{"compound": "VCr2PtN", "space_group": "P4/mmm", "method": "r²SCAN", "D_calc [g/cm^3]": 10}
{"compound": "RuBe3", "space_group": "I4/mmm", "method": "r²SCAN", "D_calc [g/cm^3]": 5.69, "ΔE vs. competing phases [meV atom⁻¹]": 47, "E_coh [eV per atom]": 4.78, "DOS(E_F) [per eV per atom]": 0.08}
{"compound": "Mg5Rh6Sb", "space_group": "Immm", "method": "r²SCAN", "D_calc [g/cm^3]": 7.95, "ΔE vs. competing phases [meV atom⁻¹]": -14, "E_coh [eV per atom]": 4.25, "DOS(E_F) [per eV per atom]": 0.30}
{"compound": "Na2NbN2", "space_group": "R-3m", "method": "r2SCAN+rVV10", "D_calc [g/cm^3]": 3.67, "E_coh [eV per atom]": 4.49, "DOS(E_F) [per eV per atom]": 0.274}
{"compound": "Mn2Co4Ga", "space_group": "Pmmn", "method": "r²SCAN", "D_calc [g/cm^3]": 8.55, "ΔE vs. competing phases [meV atom⁻¹]": 4, "E_coh [eV per atom]": 4.22, "DOS(E_F) [per eV per atom]": 0.48}
{"compound": "a-Mo56Fe27Zr11W6", "method": "r²SCAN", "remark": "a learned potential made the glass; some cells are partly ordered", "material density [g/cm^3]": 9.56}
{"compound": "NbVC", "space_group": "P3m1", "method": "r²SCAN", "D_calc [g/cm^3]": 6.90, "ΔE vs. competing phases [meV atom⁻¹]": 74, "E_coh [eV per atom]": 6.75, "DOS(E_F) [per eV per atom]": 0.32}
{"compound": "Pt2Hg3Se2Te3", "space_group": "C2/m", "method": "r²SCAN", "D_calc [g/cm^3]": 10.43, "average nearest-neighbor distance [angstrom]": 2.727, "a [angstrom]": 14.64, "unit-cell parameter b [angstrom]": 3.896, "lattice parameter c [angstrom]": 10.07, "lattice parameter β (conventional cell) [°]": 121.8}
{"compound": "Sm2Bi2Ti3O12", "space_group": "I4/mmm", "method": "r²SCAN", "D_calc [g/cm^3]": 7.45}
{"compound": "Cs3FeMo2(SO4)6", "space_group": "P-3", "method": "r2SCAN+U", "D_calc [g/cm^3]": 3.58, "ΔE vs. competing phases [meV atom⁻¹]": 0}
{"compound": "CaSc2Si2", "space_group": "Cmce", "method": "r²SCAN", "D_calc [g/cm^3]": 2.85, "ΔE vs. competing phases [meV atom⁻¹]": 40, "E_coh [eV per atom]": 4.60, "DOS(E_F) [per eV per atom]": 0.20}
{"compound": "CsBa2Cr2F11", "space_group": "I4/mmm", "method": "r2SCAN+U", "D_calc [g/cm^3]": 4.34, "ΔE vs. competing phases [meV atom⁻¹]": -5}
{"compound": "melt-quenched amorphous 57.5In2O3–33.3SnO2–9.2Ga2O3 (mol%)", "method": "r2SCAN+rVV10", "remark": "a learned potential made the glass", "material density [g/cm^3]": 6.724, "E-modulus [GPa]": 114, "⟨CN_cation⟩": 5.62, "avg. bond length [angstrom]": 2.114, "formation energy per atom [eV per atom]": -1.80}
{"compound": "melt-quenched amorphous 83SiO2–8.8Al2O3–8.2B2O3 (mol%)", "method": "r2SCAN+rVV10", "remark": "a learned potential made the glass", "material density [g/cm^3]": 2.173, "E-modulus [GPa]": 62.099, "⟨CN_cation⟩": 3.842, "avg. bond length [angstrom]": 1.607, "formation energy per atom [eV per atom]": -2.922}
{"compound": "Ti2TaMoSe8", "space_group": "Cm", "method": "r2SCAN+rVV10", "D_calc [g/cm^3]": 6.329, "average nearest-neighbor distance [angstrom]": 2.556, "a [angstrom]": 26.48, "unit-cell parameter b [angstrom]": 3.418, "lattice parameter c [angstrom]": 5.977, "lattice parameter β (conventional cell) [°]": 103.0}
{"compound": "CaV4O11", "space_group": "Cmcm", "method": "r²SCAN", "D_calc [g/cm^3]": 2.83, "ΔE vs. competing phases [meV atom⁻¹]": 23, "E_coh [eV per atom]": 5.90}
{"compound": "melt-quenched amorphous 46In2O3–29.2WO3–24.8ZnO (mol%)", "method": "r2SCAN+rVV10", "remark": "a learned potential made the glass", "material density [g/cm^3]": 6.875, "E-modulus [GPa]": 97.032, "⟨CN_cation⟩": 5.412, "avg. bond length [angstrom]": 2.084, "formation energy per atom [eV per atom]": -1.900}
{"compound": "Cr4AuGaC2", "space_group": "P-6m2", "method": "r²SCAN", "D_calc [g/cm^3]": 8.49}
{"compound": "UMoO6", "space_group": "P21/c", "method": "r²SCAN", "D_calc [g/cm^3]": 5.37, "ΔE vs. competing phases [meV atom⁻¹]": -27, "E_coh [eV per atom]": 6.20}
{"compound": "strontium aluminosilicate", "space_group": "P-4", "method": "r²SCAN", "D_calc [g/cm^3]": 2.78, "ΔE vs. competing phases [meV atom⁻¹]": 84, "E_coh [eV per atom]": 6.33, "expt.": "SrAl2Si2O8 (triclinic, P-1): density = 3.12 g/cm³"}
{"compound": "TiVMoGa4", "space_group": "I-4m2", "method": "r²SCAN", "D_calc [g/cm^3]": 7.416, "average nearest-neighbor distance [angstrom]": 2.591, "a [angstrom]": 6.379, "lattice parameter c [angstrom]": 5.212, "mean distance between the titanium site and the 4 closest atoms [angstrom]": 2.704}
{"compound": "TiSn2O6", "space_group": "P4_2/mnm", "method": "r2SCAN+U+rVV10", "D_calc [g/cm^3]": 6.13, "ΔE vs. competing phases [meV atom⁻¹]": 26}
{"compound": "KRuO3", "space_group": "Pm-3m", "method": "r2SCAN+U", "D_calc [g/cm^3]": 5.31, "ΔE vs. competing phases [meV atom⁻¹]": 65}
{"compound": "Tm5ZrIr6", "space_group": "Cmmm", "method": "r²SCAN", "D_calc [g/cm^3]": 15.49, "ΔE vs. competing phases [meV atom⁻¹]": 7, "DOS(E_F) [per eV per atom]": 0.28}